{"compound": "Ge3O4", "space_group": "P42/mbc", "system": "at 300 K", "method": "r2SCAN", "median MFP of heat-carrying phonons [nm]": 83, "median heat-carrier speed [km s⁻¹]": 2.9, "κ-weighted median phonon relaxation time [ps]": 25}
{"compound": "GaB2As3", "space_group": "Imm2", "method": "r2SCAN", "lowest zone-centre optic mode frequency (negative when imaginary) [cm-1]": 109.0, "Tr(κ_L)/3 at room temperature [W m-1 K-1]": 72.31, "average lattice thermal conductivity of the isotopically pure crystal at room temperature [W m-1 K-1]": 75.10}
{"compound": "Ba3Sr2CaS6", "space_group": "#12", "method": "r²SCAN+rVV10", "E_above_hull [meV atom⁻¹]": 30, "E_coh [eV/atom]": 5.04, "mass per unit volume [g/cm³]": 3.90}
{"compound": "AgCu2SbTe4", "space_group": "I-42m", "method": "r²SCAN+rVV10", "imaginary part of the dielectric constant due to interband transitions at 3 eV": 8.9, "imaginary part of the dielectric constant due to interband transitions at 5 eV": 6.6}
{"compound": "Zr2Sn", "space_group": "#139", "method": "rSCAN", "electronic density of states near the Fermi level (within about 0.2 eV) [states/eV per atom]": 0.543, "mean Fermi velocity ⟨v_F⟩ [10⁵ m/s]": 2.938}
{"compound": "Ga2AlVO6", "space_group": "#15", "method": "HSE06", "largest magnitude of the magnetisation integrated over one V-centred atomic sphere [Bohr magnetons]": 1.50}
{"compound": "RbNaOsO4", "space_group": "I-4", "method": "HSE06", "calculated smallest direct gap [eV]": 2.75, "calculated E_g (with SOC) [eV]": 2.57, "calculated direct band gap with SOC [eV]": 2.74}
{"compound": "MnCmGe2O7", "space_group": "#67", "method": "r²SCAN+U", "magnitude of the spin contribution to the manganese magnetic moment in the presence of SOC [Bohr magnetons]": 3.34, "abs(m_s) on Cm (SOC) [Bohr magnetons]": 6.30}
{"compound": "C5H4BaN2O5", "space_group": "#2", "method": "r²SCAN+rVV10", "V/N [A^3/atom]": 10.6}
{"compound": "FrTa(PO4)2", "space_group": "#12", "method": "r2SCAN", "main component V_zz of the EFG tensor at P [×10²¹ V/m²]": -5.45, "P-site field-gradient asymmetry parameter": 0.12}
{"compound": "greenockite (CdS)", "system": "temperature: 300", "method": "r2SCAN", "r2SCAN Boltzmann-transport lattice thermal conductivity κ_l along the best-conducting direction at room temperature [W m-1 K-1]": 14.25, "average LTC at room temperature excluding isotope scattering, from r2SCAN Boltzmann transport calculations [W m-1 K-1]": 13.97, "fractional four-phonon contribution to the inverse lifetime of heat-carrying phonons at room temperature from Boltzmann transport theory at the r2SCAN level [%]": 34.2, "cutoff MFP giving half of the total lattice thermal conductivity at room temperature by the BTE with the r2SCAN meta-GGA [nm]": 132.6, "r2SCAN phonon thermal conductivity in the a direction at room temperature from Boltzmann transport theory [W m-1 K-1]": 12.91, "κ_lat,b (300 K, BTE, r2SCAN) [W m-1 K-1]": 12.91, "experiment": "thermal conductivity = 14 W/(m K) (greenockite, in the basal plane)"}
{"compound": "Ti3RhC", "space_group": "#63", "method": "r2SCAN", "3d-projected local density of states at the Fermi level per eV per titanium atom": 1.30, "4d-projected local density of states at the Fermi level per eV per rhodium atom": 0.37, "2p-projected local density of states at the Fermi level per eV per carbon atom": 0.11}
{"compound": "TaNbCo4Al2", "space_group": "P4/mmm", "method": "SevenNet-l3i5 (machine-learned potential)", "stiffness matrix element C11 [GPa]": 258.7, "stiffness matrix element C12 [GPa]": 125.4, "stiffness matrix element C13 [GPa]": 194.7, "stiffness matrix element C33 [GPa]": 186.9, "stiffness matrix element C44 [GPa]": 66.76}
{"compound": "N in place of Ge or Si at the interface of NiSi0.5Ge0.5(10-1) on Si0.5Ge0.5(111)", "system": "1.88×10¹⁴ per cm²", "method": "HSE06", "remark": "another sort of site lies lower; a nearly equal site gives another shift; a coarse k-mesh; an idealized interface; the same calculation in r2SCAN failed its lab check", "electron Schottky barrier height shift, doped minus undoped [eV]": -0.07}
{"compound": "Cs2SeI4", "space_group": "#139", "method": "LAK", "remark": "doubtful", "direction-averaged hole mass m_h (harmonic mean) [m_0]": 4.508}
{"compound": "Mg3AsN", "space_group": "#127", "system": "electrons as charge carriers", "method": "HSE06 + SOC", "max. power factor/τ (T = 300 K) [×10¹⁰ W/(m K² s)]": 12, "max. power factor/τ (T = 600 K) [×10¹⁰ W/(m K² s)]": 38, "max. power factor/τ (T = 900 K) [×10¹⁰ W/(m K² s)]": 73}
{"compound": "Y2ScZn", "space_group": "#44", "method": "r2SCAN", "imaginary part of the dielectric constant due to interband transitions at 3 eV": 9.7, "imaginary part of the dielectric constant due to interband transitions at 5 eV": 5.3}
{"compound": "NaBi2IrO6", "space_group": "#14", "method": "r2SCAN", "formation enthalpy [eV/atom]": -1.27}
{"compound": "PtAuAl4", "space_group": "#123", "method": "PBEsol + SOC", "plasma frequency [eV]": 7.0, "rms Fermi velocity √⟨v_F²⟩ [×10⁶ m/s]": 0.97, "density of states at the Fermi level for both spins [per eV per atom]": 0.36, "Eliashberg coupling constant λ": 0.37, "transport e-ph coupling strength (λ_tr)": 0.35, "phonon energy at which the cumulative transport electron-phonon coupling reaches half its total [meV]": 25}
{"compound": "C5H4N2O5Sr", "space_group": "#14", "method": "r²SCAN+rVV10 shifted to the HSE06 gap", "refractive index n_c at 589 nm": 1.62, "index of refraction along b at a wavelength of 589 nm": 1.86, "index of refraction for 589 nm light polarized perpendicular to the bc-plane": 1.92}
{"compound": "C13H13ClCuN2O3", "space_group": "P-1", "method": "r²SCAN+rVV10", "main component V_zz of the EFG tensor at Cu [×10²¹ V/m²]": -10.1, "Cu-site field-gradient asymmetry parameter": 0.28, "Cu quadrupolar coupling constant C_Q (absolute value) [MHz]": 53.8, "Cu NQR frequency ν_NQR (highest line) [MHz]": 27.2, "main component V_zz of the EFG tensor at Cl [×10²¹ V/m²]": 10.2, "Cl-site field-gradient asymmetry parameter": 0.61}
{"compound": "MoFeAs", "space_group": "#62", "method": "r²SCAN + SOC", "m_L(Fe) with spins along the a direction [Bohr magnetons]": 0.047, "Fe orbital moment for magnetization along the b axis [Bohr magnetons]": 0.050}
{"compound": "BaThN2", "space_group": "#194", "method": "r2SCAN", "r2SCAN phonon thermal conductivity in the a direction at room temperature from Boltzmann transport theory [W m-1 K-1]": 4.73, "κ_lat,b (300 K, BTE, r2SCAN) [W m-1 K-1]": 4.73, "lattice thermal conductivity along the c axis at room temperature (BTE, r2SCAN) [W m-1 K-1]": 3.86, "cutoff MFP giving half of the total lattice thermal conductivity at room temperature by the BTE with the r2SCAN meta-GGA [nm]": 13.2, "average LTC at room temperature excluding isotope scattering, from r2SCAN Boltzmann transport calculations [W m-1 K-1]": 4.45, "fractional four-phonon contribution to the inverse lifetime of heat-carrying phonons at room temperature from Boltzmann transport theory at the r2SCAN level [%]": 8.0}
{"compound": "LiCeZr2N4", "space_group": "Cmcm", "method": "HSE06", "calculated band gap [eV]": 0.00}
{"compound": "Rb2MoO2F4", "space_group": "#40", "method": "r2SCAN", "distance between the nearest molybdenum and oxygen atoms [Å]": 1.72, "distance between the nearest molybdenum and fluorine atoms [Å]": 1.90, "distance between the nearest rubidium and fluorine atoms [Å]": 2.80}
{"compound": "Zr5Ti7O24", "space_group": "#7", "system": "interstitial Ti", "method": "r²SCAN with HSE06 band edges", "trap level E_t − E_v (4+/3+) [eV]": 3.53, "trap depth E_c − E_t (4+/3+) [eV]": 1.31, "trap level E_t − E_v (3+/2+) [eV]": 3.60, "trap depth E_c − E_t (3+/2+) [eV]": 1.24, "trap level E_t − E_v (2+/+) [eV]": 3.98, "trap depth E_c − E_t (2+/+) [eV]": 0.85}
{"compound": "La2Ni4Zn5", "space_group": "#69", "method": "r2SCAN", "CIELAB lightness L*": 77, "a* (CIELAB colour)": 1, "CIELAB b*": -2, "chroma C*": 2}
{"compound": "Zr0.514Hf0.486S2", "space_group": "#164", "system": "random solid solution", "method": "r²SCAN+rVV10", "mean nearest-neighbour Hf–S distance [Å]": 2.54, "mean nearest-neighbour Zr–S distance [Å]": 2.56}
{"compound": "I4mm Pb2ZrTiO6(110) [perovskite (100)] on Ibam SiSe2(010)", "method": "r²SCAN+rVV10", "work of separation [J m-2]": 0.39, "minimum atom–atom distance between film and substrate [Å]": 2.95, "interface dipole barrier [eV]": 0.87}
{"compound": "cubic TiS2", "system": "+6.75% shear, axes [110] and [001]", "method": "PET-OMat-S (machine-learned potential)", "lowest zone-centre optic mode frequency (negative when imaginary) [cm-1]": -83.33}
{"compound": "K2RhPu3O12", "space_group": "#1", "method": "r²SCAN+U", "V/N [A^3/atom]": 17.4}
{"compound": "NbPS", "space_group": "Immm", "method": "r²SCAN with the coupling to phonons", "r2SCAN Sommerfeld coefficient [mJ/(mol K²)]": 4.82}